Computed values

KFe2P2 (I4/mmm), j: 1.2, double counting: fixed, bands: r2scan, kelvin: 600
functional: r2SCAN+DMFT at 600 K with J = 1.2 eV and a fixed double counting, paramagnetic, with an assumed rate for phonons
paramagnet's resistivity at 600 K by DMFT: 224 μΩ cm